Q: What does r2SCAN+D3(BJ) give for tetragonal NaLiCuPS4 (I-4) (+1.6% (001) biaxial strain, out-of-plane dimension fixed)?
A: The minimum optical phonon frequency ω_min at the Γ point (imaginary modes negative) is 75.56 cm-1, the average ε∞ is 5.082, the orientationally averaged refractive index in the long-wavelength limit is 2.254 and the Δn (ne − no) is -0.015.

Q: What does r2SCAN+rVV10 with HSE06 band edges give for interstitial H in bulk Janus 2H-MoSeS?
A: The zero-phonon line (ZPL) for hole capture at q = 0 is 0.95 eV, the lattice reorganization energy λ (h⁺ capture, initial q = 0) is 0.11 eV, the ⟨ħω⟩ (h⁺ capture, initial q = 0) is 32 meV, the lower-bound Huang-Rhys factor for capture of a hole by the defect with charge 0 is 3.6, the classical NMP hole-capture barrier (initial charge state 0) is 1.53 eV and the PL band maximum ħω_max for radiative capture of a VBM hole in charge state 0 is 0.84 eV.

Q: What does r²SCAN give for orthorhombic La4GaSnO (Cmcm)?
A: The avg. Bader charge (La) is 1.33 e, the avg. Bader charge (Ga) is -1.88 e, the avg. Bader charge (Sn) is -2.00 e and the avg. Bader charge (O) is -1.44 e.

Q: What does r2SCAN+rVV10 give for trigonal TlSrPuBr6 (P-31c)?
A: The closest Pu–Br contact distance is 2.88 Å, the closest Sr–Br contact distance is 3.04 Å and the closest Tl–Br contact distance is 3.28 Å.

Q: What does r²SCAN give for orthorhombic W2CoAg (Pmm2) (under 2 GPa pressure)?
A: The lattice parameter along the a axis is 2.694 Å, the b-axis length is 4.400 Å, the c is 4.884 Å, the density ρ is 15.33 g/cm3, the nearest-neighbor distance averaged over all atoms is 2.677 Å and the shortest Ag–neighbor distance in the first coordination shell is 2.673 Å.

Task: estimate the r²SCAN result for CaRhIr2Al4 (R-3m).
Answer: (ρλ)_max (worst transport axis) 170 ×10⁻¹⁶ Ω m²

Task: estimate the LDA result for tetragonal CrPt3 (I4/mmm).
Answer: density of states within about 0.4 eV of the Fermi energy 1.133 states/eV per atom and largest single-site spin moment (m_max) 2.350 μB
In the lab, CrPt3 (Pm-3m) shows an ordered moment of 2.22 μB (for Cr, 300 K, ordered alloy).

Task: estimate the HSE06+SOC result for tetragonal HgBeTe2 (I-42d).
Answer: intrinsic thermopower at 900 K with a scattering rate proportional to the density of states 119 uV/K

Q: What does HSE06+SOC give for n-type conduction in tetragonal Ag2MgSiS4 (I-42m)?
A: The maximum PF/τ at room temperature is 2.1 ×10¹⁰ W/(m K² s), the maximum PF/τ at 600 K is 5.6 ×10¹⁰ W/(m K² s) and the maximum PF/τ at 900 K is 10 ×10¹⁰ W/(m K² s).

Q: What does r2SCAN+rVV10 with HSE06 band edges give for a BeO(11-20) (P63mc)/RbNdSe2(10-14) (R-3m) junction (remark: 4f levels left out)?
A: The valence band offset Ev(film) − Ev(substrate) is -3.17 eV and the conduction band offset Ec(film) − Ec(substrate) is 3.91 eV.

Task: estimate the HSE result for orthorhombic Tl2TiO5 (Pnma).
Answer: theoretical band gap 1.37 eV

Q: What does r2SCAN+rVV10 give for hexagonal LiNbO2 (P63/mmc)?
A: The magnetic moment is 0.00 μ_B/atom.

Q: What does HSE give for orthorhombic KCeF5 (Immm)?
A: The theoretical band gap is 5.40 eV.

Q: What does HSE06+SOC give for Mg0.8125Zn0.1875Se/Zn0.125Cd0.875S0.5625Se0.4375, pseudomorphic on InP(110)?
A: The conduction band offset Ec(second layer) − Ec(first layer) is -0.978 eV, the valence band offset Ev(first layer) − Ev(second layer) is -0.442 eV, the theoretical bandgap of the first layer is 3.213 eV and the theoretical bandgap of the second layer is 1.793 eV.

Task: estimate the r²SCAN result for cubic Lu3Ni6Si2 (Im-3m).
Answer: vibrational Helmholtz free energy at 50 K 34 meV per atom, vibrational Helmholtz free energy at 100 K 31 meV per atom, vibrational Helmholtz free energy at 200 K 14 meV per atom, vibrational Helmholtz free energy at 298 K -13 meV per atom, vibrational Helmholtz free energy at 600 K -140 meV per atom and vibrational Helmholtz free energy at 1000 K -367 meV per atom

Q: What does r²SCAN give for hexagonal ZrTi2B6 (P6/mmm)?
A: The ε″ (interband, 3 eV) is 13 and the ε″ (interband, 5 eV) is 11.